When Al4 Ta2 Zr1 (space group I4/mmm) is calculated with EAM (force field), the G_VRH is 22.61 GPa, the VRH Young's modulus is 63.77 GPa, the elastic stiffness coefficient c11 is 128.7 GPa, the elastic stiffness coefficient c12 is 120.3 GPa, the elastic stiffness coefficient c13 is 93.11 GPa and the elastic stiffness coefficient c33 is 207.0 GPa. We ran PET-OMat-S (machine-learned potential) on N4 V3 W1 (space group Cmm2) and found that its G_VRH is 236.3 GPa, its VRH Young's modulus is 579.7 GPa, its Poisson's ratio (Hill) is 0.227, its longitudinal wave velocity of the polycrystalline aggregate is 8.618 km/s, its transverse sound velocity v_t of the polycrystalline aggregate is 5.125 km/s and its Debye temperature derived from elastic moduli is 810.4 K. We ran rVV10 on C4 Cl3 Co1 Ge1 O4 (space group R3) (constrained to the C₄Cl₃CoO₄Si lattice) and found that its G_VRH is 4.79 GPa, its VRH Young's modulus is 12.74 GPa, its elastic stiffness coefficient c11 is 19.57 GPa, its elastic stiffness coefficient c12 is 11.54 GPa and its elastic stiffness coefficient c13 is 4.31 GPa. We ran SevenNet-l3i5 (machine-learned potential) on Nb1 Ni2 Si10 Ta1 Ti2 (space group I4/mmm) and found that its G_VRH is 25.98 GPa, its VRH Young's modulus is 73.53 GPa, its elastic stiffness coefficient c11 is 247.9 GPa, its elastic stiffness coefficient c12 is 146.2 GPa, its elastic stiffness coefficient c13 is 93.73 GPa and its elastic stiffness coefficient c33 is 176.4 GPa. When CaSnS2 (space group P4/mmm) is calculated with DFT-LDA, the G_VRH is 36.05 GPa, the VRH Young's modulus is 91.48 GPa, the elastic stiffness coefficient c11 is 117.2 GPa, the elastic stiffness coefficient c12 is 59.17 GPa, the elastic stiffness coefficient c13 is 20.68 GPa and the elastic stiffness coefficient c33 is 158.2 GPa. We ran PET-OMAD-S (machine-learned potential) on CoAsTe (space group Pmn21) and found that its G_VRH is 66.53 GPa, its VRH Young's modulus is 167.7 GPa, its Poisson's ratio (Hill) is 0.260, its longitudinal wave velocity of the polycrystalline aggregate is 5.064 km/s, its transverse sound velocity v_t of the polycrystalline aggregate is 2.882 km/s and its Debye temperature derived from elastic moduli is 363.5 K. When Al3 As2 Sb1 (space group P31m) is calculated with PET-OMat-S (machine-learned potential), the G_VRH is 34.63 GPa, the VRH Young's modulus is 87.11 GPa, the elastic stiffness coefficient c11 is 109.8 GPa, the elastic stiffness coefficient c12 is 40.60 GPa, the elastic stiffness coefficient c13 is 27.91 GPa and the elastic stiffness coefficient c33 is 127.0 GPa. We ran PET-OMAD-S (machine-learned potential) on C3 Ta4 Ti2 (space group P3m1) and found that its G_VRH is 101.1 GPa, its VRH Young's modulus is 258.8 GPa, its elastic stiffness coefficient c11 is 393.5 GPa, its elastic stiffness coefficient c12 is 97.34 GPa, its elastic stiffness coefficient c13 is 107.8 GPa and its elastic stiffness coefficient c33 is 353.4 GPa. We ran MACE-MPA-0 (machine-learned potential) on Ba3 O9 Ru2 Sc1 (space group P3̄m1) and found that its G_VRH is 73.58 GPa, its VRH Young's modulus is 189.2 GPa, its Poisson's ratio (Hill) is 0.286, its longitudinal wave velocity of the polycrystalline aggregate is 6.167 km/s, its transverse sound velocity v_t of the polycrystalline aggregate is 3.376 km/s and its Debye temperature derived from elastic moduli is 467.6 K. We ran PET-OMat-S+D3(BJ) (machine-learned potential) on Ba1 Bi2 In2 S10 Sr3 (space group Cm) and found that its G_VRH is 24.08 GPa, its VRH Young's modulus is 61.50 GPa, its maximum phonon frequency at Γ (simulation cell) is 348.1 cm^-1, its excess enthalpy over a mechanical mixture of Cmc21 Ba₂BiInS₅ and Cmc21 Sr₂BiInS₅ is 1.262 meV per atom, its Poisson's ratio (Hill) is 0.277 and its longitudinal wave velocity of the polycrystalline aggregate is 3.947 km/s. We ran PET-OMat-S (machine-learned potential) on MoRh2Co (space group I4/mmm) and found that its G_VRH is 123.4 GPa, its VRH Young's modulus is 311.6 GPa, its elastic stiffness coefficient c11 is 316.3 GPa, its elastic stiffness coefficient c12 is 164.1 GPa, its elastic stiffness coefficient c13 is 165.7 GPa and its elastic stiffness coefficient c33 is 348.0 GPa. When In1 N8 Sc7 (space group P4/mmm) is calculated with GGA-PBEsol, the G_VRH is 151.6 GPa, the VRH Young's modulus is 365.7 GPa, the elastic stiffness coefficient c11 is 423.1 GPa, the elastic stiffness coefficient c12 is 92.25 GPa, the elastic stiffness coefficient c13 is 113.0 GPa and the elastic stiffness coefficient c33 is 385.3 GPa. We ran PET-OMat-S (machine-learned potential) on V3Mo5 (space group P4/mmm) and found that its G_VRH is 75.39 GPa, its VRH Young's modulus is 203.7 GPa, its elastic stiffness coefficient c11 is 380.7 GPa, its elastic stiffness coefficient c12 is 147.2 GPa, its elastic stiffness coefficient c13 is 151.3 GPa and its elastic stiffness coefficient c33 is 384.1 GPa. When Ba1 Cd1 O2 (space group P3₁21) is calculated with GGA-PBEsol, the G_VRH is 17.47 GPa, the VRH Young's modulus is 48.66 GPa, the elastic stiffness coefficient c11 is 105.7 GPa, the elastic stiffness coefficient c12 is 74.97 GPa and the elastic stiffness coefficient c13 is 57.47 GPa. We ran optPBE-vdW on AuCuS (space group Cmcm) and found that its G_VRH is 16.77 GPa, its VRH Young's modulus is 45.71 GPa, its Poisson's ratio (Hill) is 0.363, its longitudinal wave velocity of the polycrystalline aggregate is 3.056 km/s and its transverse sound velocity v_t of the polycrystalline aggregate is 1.418 km/s. When Al2 Co1 La1 Li1 (space group P4/mmm) is calculated with SevenNet-l3i5 (machine-learned potential), the G_VRH is 23.80 GPa, the VRH Young's modulus is 63.73 GPa, the elastic stiffness coefficient c11 is 172.4 GPa, the elastic stiffness coefficient c12 is 2.84 GPa, the elastic stiffness coefficient c13 is 30.56 GPa and the elastic stiffness coefficient c33 is 122.1 GPa. When Mg3 N4 W1 (space group I4̄2m) is calculated with MACE-MPA-0 (machine-learned potential), the G_VRH is 58.47 GPa, the VRH Young's modulus is 152.0 GPa, the elastic stiffness coefficient c11 is 175.2 GPa, the elastic stiffness coefficient c12 is 98.64 GPa, the elastic stiffness coefficient c13 is 103.1 GPa and the elastic stiffness coefficient c33 is 178.2 GPa. We ran PET-OMat-S (machine-learned potential) on Ag2 S2 Sn1 Te1 (space group Imm2) and found that its G_VRH is 12.48 GPa, its VRH Young's modulus is 34.07 GPa, its Poisson's ratio (Hill) is 0.365, its longitudinal wave velocity of the polycrystalline aggregate is 3.354 km/s, its transverse sound velocity v_t of the polycrystalline aggregate is 1.546 km/s and its Debye temperature derived from elastic moduli is 171.0 K. We ran PET-OMAD-S (machine-learned potential) on Al4 In1 N5 (space group Imm2) and found that its G_VRH is 95.14 GPa, its VRH Young's modulus is 242.7 GPa, its Poisson's ratio (Hill) is 0.275, its Vickers hardness H_V from an empirical formula is 14.37 GPa, its longitudinal wave velocity of the polycrystalline aggregate is 8.465 km/s and its transverse sound velocity v_t of the polycrystalline aggregate is 4.714 km/s. We ran PET-OMat-S (machine-learned potential) on Ge4 N8 Pb1 Si1 (space group R3m) and found that its G_VRH is 140.5 GPa, its VRH Young's modulus is 337.2 GPa, its elastic stiffness coefficient c11 is 411.4 GPa, its elastic stiffness coefficient c12 is 96.61 GPa, its elastic stiffness coefficient c13 is 72.32 GPa and its elastic stiffness coefficient c33 is 382.2 GPa. When O4 Pt1 Ti1 (space group I4₁md) is calculated with SevenNet-l3i5 (machine-learned potential), the G_VRH is 72.14 GPa, the VRH Young's modulus is 195.5 GPa, the elastic stiffness coefficient c11 is 403.3 GPa, the elastic stiffness coefficient c12 is 44.40 GPa, the elastic stiffness coefficient c13 is 190.1 GPa and the elastic stiffness coefficient c33 is 406.1 GPa. We ran PET-MAD-S 1.6 (machine-learned potential) on C1 Si1 Ta1 Ti1 (space group Pmm2) and found that its G_VRH is 65.86 GPa, its VRH Young's modulus is 175.1 GPa, its Poisson's ratio (Hill) is 0.330, its longitudinal wave velocity of the polycrystalline aggregate is 5.669 km/s, its transverse sound velocity v_t of the polycrystalline aggregate is 2.858 km/s and its Debye temperature derived from elastic moduli is 397.3 K. When Pb3 S1 Se2 (space group P3̄m1) is calculated with DFT-LDA, the G_VRH is 35.43 GPa, the VRH Young's modulus is 88.82 GPa, the elastic stiffness coefficient c11 is 105.3 GPa, the elastic stiffness coefficient c12 is 29.57 GPa and the elastic stiffness coefficient c13 is 45.72 GPa. We ran GGA-PBEsol on TiSi4C5 (space group Imm2) and found that its G_VRH is 118.7 GPa, its VRH Young's modulus is 299.1 GPa, its Poisson's ratio (Hill) is 0.260, its longitudinal wave velocity of the polycrystalline aggregate is 10.41 km/s and its transverse sound velocity v_t of the polycrystalline aggregate is 5.928 km/s. When Cu4 Ge1 S4 Si1 Te4 Zn2 (space group Amm2) is calculated with PET-MAD-S 1.6 (machine-learned potential), the G_VRH is 28.51 GPa, the VRH Young's modulus is 74.57 GPa, the maximum phonon frequency at Γ (simulation cell) is 412.9 cm^-1, the excess enthalpy over a mechanical mixture of Fmm2 Cu₂ZnGeS₂Te₂ and Fmm2 Cu₂ZnSiS₂Te₂ is 0.642 meV per atom, the Poisson's ratio (Hill) is 0.308 and the longitudinal wave velocity of the polycrystalline aggregate is 4.435 km/s. We ran PET-OMAD-S (machine-learned potential) on Cu3 Ir2 Ru3 (space group P3̄m1) (superlattice with 2/2 periodicity) and found that its G_VRH is 108.5 GPa, its VRH Young's modulus is 284.1 GPa, its Poisson's ratio (Hill) is 0.310, its longitudinal wave velocity of the polycrystalline aggregate is 5.290 km/s, its transverse sound velocity v_t of the polycrystalline aggregate is 2.777 km/s and its Debye temperature derived from elastic moduli is 393.6 K. When O4 Si1 Sn1 (space group Cmmm) is calculated with GGA-PBEsol, the G_VRH is 128.6 GPa, the VRH Young's modulus is 327.5 GPa, the Poisson's ratio (Hill) is 0.274, the longitudinal wave velocity of the polycrystalline aggregate is 8.393 km/s and the transverse sound velocity v_t of the polycrystalline aggregate is 4.683 km/s. When Ir1 Si2 (space group Cmce) is calculated with PET-OMat-S (machine-learned potential), the G_VRH is 53.52 GPa, the VRH Young's modulus is 146.1 GPa, the Poisson's ratio (Hill) is 0.365, the longitudinal wave velocity of the polycrystalline aggregate is 5.247 km/s, the transverse sound velocity v_t of the polycrystalline aggregate is 2.420 km/s and the Debye temperature derived from elastic moduli is 328.8 K. We ran SevenNet-l3i5 (machine-learned potential) on Ag1 Cd1 K1 S2 (space group P2/c) and found that its G_VRH is 5.16 GPa, its VRH Young's modulus is 13.94 GPa, its Poisson's ratio (Hill) is 0.351, its longitudinal wave velocity of the polycrystalline aggregate is 2.416 km/s, its transverse sound velocity v_t of the polycrystalline aggregate is 1.158 km/s and its Debye temperature derived from elastic moduli is 127.8 K. We ran PET-OMat-S (machine-learned potential) on Ir5Tl (space group Cmmm) and found that its G_VRH is 95.73 GPa, its VRH Young's modulus is 254.3 GPa, its Poisson's ratio (Hill) is 0.328, its longitudinal wave velocity of the polycrystalline aggregate is 4.278 km/s, its transverse sound velocity v_t of the polycrystalline aggregate is 2.163 km/s and its Debye temperature derived from elastic moduli is 287.9 K. When Pb3AsClBr2 (space group P4/mmm) is calculated with PET-OMat-S (machine-learned potential), the G_VRH is 13.05 GPa, the VRH Young's modulus is 34.64 GPa, the elastic stiffness coefficient c11 is 70.15 GPa, the elastic stiffness coefficient c12 is 17.04 GPa, the elastic stiffness coefficient c13 is 13.57 GPa and the elastic stiffness coefficient c33 is 72.26 GPa. When KTlCl2 (space group R-3m) is calculated with DFT-LDA, the G_VRH is 10.49 GPa, the VRH Young's modulus is 27.95 GPa, the elastic stiffness coefficient c11 is 41.19 GPa, the elastic stiffness coefficient c12 is 16.31 GPa and the elastic stiffness coefficient c13 is 25.11 GPa.